Formula	Symmetry	System	Theory	Result	lab value
orthorhombic ordered Cs₂Mg₀.₅Zn₀.₅O₂	I222	-	DFT-r2SCAN	mass density 4.98 g/cm³; cohesion energy 3.33 eV/atom	-
orthorhombic yttrium oxybromide (YOBr)	Pmmn	-	r2SCAN+D3	mass density 4.30 g/cm³; decomposition energy (negative if stable) 80 meV atom⁻¹	-
Li2PdCuH	P4/mmm	-	DFT-r2SCAN	mass density 5.68 g/cm³; decomposition energy (negative if stable) 98 meV atom⁻¹; cohesion energy 2.95 eV/atom; electronic density of states at the Fermi level N(EF) 0.21 per eV per atom	-
niobium trisulfide-I	P-1	-	r2SCAN+rVV10	mass density 4.09 g/cm³; decomposition energy (negative if stable) 21 meV atom⁻¹; cohesion energy 4.95 eV/atom	density 4.143 g/cm³ (distorted ZrSe3 type)
monoclinic Nb₃AlO₆	C2/m	-	DFT-r2SCAN	mass density 6.05 g/cm³; decomposition energy (negative if stable) 171 meV atom⁻¹; cohesion energy 6.57 eV/atom; electronic density of states at the Fermi level N(EF) 0.08 per eV per atom	-
rhombohedral TlAsSe₂	R-3m	-	r2SCAN+rVV10	mass density 7.18 g/cm³; decomposition energy (negative if stable) 39 meV atom⁻¹; cohesion energy 2.95 eV/atom	-
TaNbC2	P63/mmc	-	DFT-r2SCAN	mass density 11.09 g/cm³; cohesion energy 8.09 eV/atom; electronic density of states at the Fermi level N(EF) 0.174 per eV per atom	-
hexagonal Be₄WHfC₄	P6₃/mmc	-	DFT-r2SCAN	mass density 8.64 g/cm³; decomposition energy (negative if stable) 64 meV atom⁻¹; cohesion energy 6.36 eV/atom; electronic density of states at the Fermi level N(EF) 0.06 per eV per atom	-
rhombohedral Zn₄Na₁₃As₃	R3m	-	DFT-PBE	mass density 2.58 g/cm³; decomposition energy (negative if stable) 55 meV atom⁻¹; cohesion energy 1.58 eV/atom; electronic density of states at the Fermi level N(EF) 0.26 per eV per atom	-
tetragonal CuPt₂Mn	P4/mmm	-	DFT-r2SCAN	mass density 14.97 g/cm³; decomposition energy (negative if stable) -10 meV atom⁻¹; cohesion energy 5.11 eV/atom; electronic density of states at the Fermi level N(EF) 0.36 per eV per atom	-
triclinic AsCl₄Br	P1	-	r2SCAN+D4	mass density 2.57 g/cm³; decomposition energy (negative if stable) 34 meV atom⁻¹	-
double perovskite ReSr₂LiO₆	I4/m	-	DFT-r2SCAN	mass density 6.33 g/cm³; decomposition energy (negative if stable) -26 meV atom⁻¹; cohesion energy 5.55 eV/atom	-
NaTl2Bi	Fm-3m	-	DFT-r2SCAN	mass density 8.76 g/cm³; decomposition energy (negative if stable) 13 meV atom⁻¹; cohesion energy 2.07 eV/atom; electronic density of states at the Fermi level N(EF) 0.06 per eV per atom	-
Sr2ScPaO6	I4/m	-	DFT-r2SCAN	mass density 6.22 g/cm³; decomposition energy (negative if stable) -59 meV atom⁻¹; cohesion energy 6.73 eV/atom	-
Lu3Pt4Si4	Immm	-	DFT-r2SCAN	mass density 12.06 g/cm³; decomposition energy (negative if stable) 31 meV atom⁻¹; cohesion energy 6.10 eV/atom; electronic density of states at the Fermi level N(EF) 0.49 per eV per atom	-
Gd2Pd2In	P4/mbm	-	DFT-r2SCAN	mass density 9.50 g/cm³; decomposition energy (negative if stable) -15 meV atom⁻¹; cohesion energy 4.60 eV/atom; electronic density of states at the Fermi level N(EF) 0.51 per eV per atom	-
orthorhombic ordered Si₀.₅Ge₀.₅O₂	Cmmm	-	DFT-PBEsol	mass density 5.313 g/cm³; mean distance to the closest neighbouring atom 1.806 angstrom; cell length a 6.053 angstrom; lattice constant b 6.120 angstrom; unit-cell edge length c 2.779 angstrom; average Si-site bond length (6 nearest neighbors) 1.796 angstrom	-
orthorhombic lithium gallium oxide (LiGaO₂)	Cmc2₁	no spin	DFT-r2SCAN	mass density 5.01 g/cm³; cohesion energy 4.67 eV/atom	LiGaO2 (orthorhombic, Pna21): density 4.17 g/cm³ (single crystal)
tetragonal Mn₄KSb₂As	P4/mmm	-	DFT-r2SCAN	mass density 4.83 g/cm³; decomposition energy (negative if stable) -9 meV atom⁻¹; cohesion energy 3.13 eV/atom	-
orthorhombic Fe₂AgOF₅	Imm2	-	r2SCAN+U	mass density 4.72 g/cm³; decomposition energy (negative if stable) 29 meV atom⁻¹	-
orthorhombic GdBaRbH₆	Pmn2₁	-	DFT-r2SCAN	mass density 4.46 g/cm³; decomposition energy (negative if stable) 62 meV atom⁻¹; cohesion energy 2.82 eV/atom	-
hexagonal AuLu₂KO₄	P-6m2	-	r2SCAN+rVV10	mass density 8.88 g/cm³; cohesion energy 5.92 eV/atom	-
orthorhombic Ag₂AsOF₅	Imm2	-	r2SCAN+rVV10	mass density 4.47 g/cm³; decomposition energy (negative if stable) 86 meV atom⁻¹; cohesion energy 3.47 eV/atom	-
K2O6BrCl	R3m	-	DFT-r2SCAN	mass density 2.925 g/cm³; mean distance to the closest neighbouring atom 1.843 angstrom; cell length a 5.863 angstrom; average distance from Cl to its 3 nearest neighbors 1.497 angstrom	-
HfMoO4(TeO3)	P3m1	-	DFT-r2SCAN	mass density 5.75 g/cm³; decomposition energy (negative if stable) 62 meV atom⁻¹; cohesion energy 5.66 eV/atom	-
monoclinic SnP₂Se₆	C2	-	r2SCAN+rVV10	mass density 4.56 g/cm³; decomposition energy (negative if stable) -45 meV atom⁻¹; cohesion energy 3.21 eV/atom	-
cubic PdZnCs₂F₆	Fm-3m	-	r2SCAN+rVV10	mass density 5.87 g/cm³; cohesion energy 3.79 eV/atom	-
rhombohedral HgK₄Cs₂S₃	R3m	-	r2SCAN+rVV10	mass density 3.14 g/cm³; decomposition energy (negative if stable) 91 meV atom⁻¹; cohesion energy 2.60 eV/atom	-
Zr5Ga4	P63/mcm	-	DFT-r2SCAN	mass density 6.99 g/cm³; decomposition energy (negative if stable) 51 meV atom⁻¹; cohesion energy 5.04 eV/atom; electronic density of states at the Fermi level N(EF) 0.95 per eV per atom	-
monoclinic MnB₂O₄	C2	-	r2SCAN+U	mass density 3.97 g/cm³	-
cuprous bromide-IV	-	-	optB86b-vdW	mass density 5.52 g/cm³; decomposition energy (negative if stable) 52 meV atom⁻¹	CuBr (zincblende, F-43m): density 5.17 g/cm³
orthorhombic Fe₂MnGe₂	Pmma	-	DFT-r2SCAN	mass density 7.36 g/cm³; cohesion energy 4.11 eV/atom; electronic density of states at the Fermi level N(EF) 0.446 per eV per atom	-